DFT results

- EuIn2P2 in P63/mmc: r2SCAN+rVV10 intensity reflection coefficient at 450 nm 43 %, intensity reflection coefficient at 550 nm 35 %, intensity reflection coefficient at 633 nm 31 %, intensity reflection coefficient at 650 nm 31 %
- Ba3Ir4Si16 in I4/mmm: DFT-r2SCAN intensity reflection coefficient at 450 nm 41 %, intensity reflection coefficient at 550 nm 47 %, intensity reflection coefficient at 633 nm 50 %, intensity reflection coefficient at 650 nm 51 %
- Ir2Pt in Immm: DFT-r2SCAN intensity reflection coefficient at 450 nm 75 %, intensity reflection coefficient at 550 nm 75 %, intensity reflection coefficient at 633 nm 76 %, intensity reflection coefficient at 650 nm 76 %
- Ag4SbS5 in I4/m: DFT-r2SCAN intensity reflection coefficient at 450 nm 29 %, intensity reflection coefficient at 550 nm 23 %, intensity reflection coefficient at 633 nm 30 %, intensity reflection coefficient at 650 nm 31 %